## BaAl2Si2 in I4/mmm
r2SCAN results
unit cell volume (10 atoms): 230.0 Å³

## cesium hafnium sulfide (Cs₂HfS₃) in P2₁/m
PBEsol results
unit cell volume (12 atoms): 342.0 Å³
volume per atom: 28.50 Å³

## Ti2Cr2AlGa11 in Fmm2
MACE-MPA-0 (machine-learned potential) results
unit cell volume: 982.5 Å³
number of formula units Z: 4

## WO3 in P4/nmm
r2SCAN results
unit cell volume (Z = 2): 111.5 Å³
volume per atom: 13.94 Å³